{"formula": "Cu₂HgSe₂SnTe₂", "sg": "Fmm2, #42", "xc": "r2SCAN+rVV10", "states at Fermi level with spin-orbit coupling [per eV per atom]": 0.03}
{"formula": "Au₂MgZn₆", "sg": "C2/m, #12", "xc": "r2SCAN meta-GGA", "states at Fermi level with spin-orbit coupling [per eV per atom]": 0.26}
{"formula": "S₈SnTl₃U₃", "sg": "R-3m, #166", "xc": "r2SCAN+rVV10", "states at Fermi level with spin-orbit coupling [per eV per atom]": 0.28}
{"formula": "Cu₄Ge₂La₃Sn₂", "sg": "Immm, #71", "xc": "r2SCAN meta-GGA", "states at Fermi level with spin-orbit coupling [per eV per atom]": 0.25}
{"formula": "Mo₃SnV₄", "sg": "P4/mmm, #123", "xc": "r2SCAN meta-GGA", "states at Fermi level with spin-orbit coupling [per eV per atom]": 0.52}
{"formula": "AuTa₅", "sg": "Cmmm, #65", "xc": "r2SCAN meta-GGA", "states at Fermi level with spin-orbit coupling [per eV per atom]": 0.84}
{"formula": "AgAuBa₂Sb₂", "sg": "P-6m2, #187", "xc": "r2SCAN+rVV10", "states at Fermi level with spin-orbit coupling [per eV per atom]": 0.012}
{"formula": "Ga₂Pd₈Sn", "sg": "Immm, #71", "xc": "r2SCAN meta-GGA", "states at Fermi level with spin-orbit coupling [per eV per atom]": 0.32}